Calculated properties

Q: What does DFT (r2SCAN) give for the (21-31) surface of Cs3Hf3Ge3TaO16 (R3m)?
A: The surface formation energy is 0.83 J m⁻².

Q: What does DFT (r2SCAN) give for the (001) surface of Sr2LuPt7P3 (I-4m2)?
A: The surface formation energy is 1.22 J m⁻².

Q: What does r²SCAN+rVV10 give for the (11-20) surface of wurtzite AlN (P63mc)?
A: The surface formation energy is 2.71 J m⁻².

Q: What does DFT (r2SCAN) give for a (101) slab of InSc3Zn2 (P4/mmm, tetragonal) (d_slab = 9.5 Å)?
A: The surface formation energy is 1.48 J m⁻².

Task: estimate the r²SCAN+rVV10 result for a (0001) slab of layered LiNbO2 (remark: may be polar).
Answer: surface formation energy 2.49 J m⁻²

Q: What does HISS give for the (100) surface of Zr2N2O (I4/mmm) (10.0 Å film) (remark: doubtful: it includes the strain energy of another functional's geometry)?
A: The surface formation energy is 1.20 J m⁻².

Q: What does r²SCAN+rVV10 give for a (10-17) slab of As2GeSe4 (R-3m, rhombohedral) (outermost layer half a layer of GeAs2Se2, subsurface Se)?
A: The surface formation energy is 0.31 J m⁻².

Q: What does r²SCAN+rVV10 give for a (110) slab of AlFeH6K (C2/m, monoclinic) (treated as non-magnetic)?
A: The surface formation energy is 0.34 J m⁻².